Simulation summary

## Al3InP3Sb [Pmm2, No. 25], +3% biaxial (001) strain at constant perpendicular cell length
LDA results
lowest optical phonon at the zone centre (negative if imaginary): 64.83 cm⁻¹

## LaIrAl5 [P4/mmm]
PBEsol results
lowest optical phonon at the zone centre (negative if imaginary): 118.8 cm⁻¹
resistivity from phonons at 300 K (in the basal plane): 10.40 μΩ cm
resistivity from phonons at 300 K (along c): 29.08 μΩ cm
electron-phonon coupling constant λ: 0.243
electrons' mean free path at 300 K: 14.28 nm

## CrFeCoSn [F-43m]
PBEsol results
lowest optical phonon at the zone centre (negative if imaginary): 209.2 cm⁻¹

## Ga2In2As3Sb [P3m1, No. 156], -1.6% [1-100] uniaxial strain
PET-OMAD-S (machine-learned potential) results
lowest optical phonon at the zone centre (negative if imaginary): 28.06 cm⁻¹

## Ti5Rh4Pt [P4/mmm, No. 123]
PET-OMat-S (machine-learned potential) results
lowest optical phonon at the zone centre (negative if imaginary): 46.40 cm⁻¹

## wurtzite BP [P63mc], +0.75% biaxial strain in the (11-20) plane
r2SCAN results
lowest optical phonon at the zone centre (negative if imaginary): 224.9 cm⁻¹

## Au3AgBr3I [Cm, No. 8]
HSE06 results
lowest optical phonon at the zone centre (negative if imaginary): 14.60 cm⁻¹

## Cd2OTe [I-42d, No. 122], ε_biax = +3% in the (001) plane
PET-OMat-S (machine-learned potential) results
lowest optical phonon at the zone centre (negative if imaginary): 45.27 cm⁻¹

## Sn4Si3C [P3m1, No. 156], ε_biax = +1.5% in the (0001) plane
HSE06 results
lowest optical phonon at the zone centre (negative if imaginary): 48.39 cm⁻¹

## ScTiP2 [R-3m]
PBEsol results
lowest optical phonon at the zone centre (negative if imaginary): 205.9 cm⁻¹

## WMoSc2Mg2O8 [C2/m, No. 12], uniaxial [010] strain of +1.5%, laterally clamped
HSE06 results
remark: not the ground state
lowest optical phonon at the zone centre (negative if imaginary): -209.1 cm⁻¹

## ZnPb4S4Se [R3m, No. 160]
HSE06 results
lowest optical phonon at the zone centre (negative if imaginary): -40.15 cm⁻¹

## PNO [I212121, No. 24]
PBEsol results
lowest optical phonon at the zone centre (negative if imaginary): 214.9 cm⁻¹

## L12 AlNi3, +2% [001] uniaxial strain
r2SCAN results
lowest optical phonon at the zone centre (negative if imaginary): 213.5 cm⁻¹

## Zr2SiN [R-3m]
PBEsol results
lowest optical phonon at the zone centre (negative if imaginary): 137.6 cm⁻¹

## delta-Al3Pd2
optPBE-vdW results
lowest optical phonon at the zone centre (negative if imaginary): 132.1 cm⁻¹